Simulation summary

[r²SCAN] GaFe2 (P6_3/mmc, hexagonal): fractional change in magnetic moment per fractional change in volume = 0.74, bulk modulus = 139 GPa
[r²SCAN+U and PBEsol+U] Ruddlesden–Popper Mn2Ca3O7 (Cmc2_1, orthorhombic): high-frequency dielectric constant ε_∞ = 7.13, ionic part of the relative permittivity = 18.0, n = 2.67, Δn = 0.235, sub-bandgap reflectance = 0.207, electronic polarizability = 21.3 Å³ per formula unit
[RS-DDH] Pb2Ba7Li2P12O40 (P-1, triclinic): computed minimum direct energy gap = 7.579 eV
[r²SCAN] ordered Ge0.5Si5.5C (R3m, rhombohedral), -1.6% [0001] uniaxial strain: lowest zone-center optical phonon frequency (negative if imaginary) = 62.76 cm^-1
[r²SCAN+rVV10] InF3(0001)/hexagonal MoTe2(0001) stack: work of interfacial separation = 0.0730 J/m², minimum distance across the interface d_min = 2.86 Å, interface dipole Δ = 1.39 eV
[HSE06+SOC] Al0.0625Ga0.9375N/AlN on GaN(0001) (remark: this method failed a lab check: barrier for holes): valence-band edge of Al0.0625Ga0.9375N above that of AlN = 0.453 eV
[r²SCAN+U] FeBiLaBaO6 (Cm, monoclinic): density = 7.39 g cm⁻³
[r²SCAN] Ba2Y3Si2O8F5 (Pba2) (remark: signs depend on the cell's orientation): piezoelectric charge coefficient d15 = 6.0 pC/N, piezoelectric charge coefficient d24 = 3.5 pC/N, piezoelectric charge coefficient d31 = -1.0 pC/N, piezoelectric charge coefficient d32 = -4.5 pC/N, piezoelectric charge coefficient d33 = 8.7 pC/N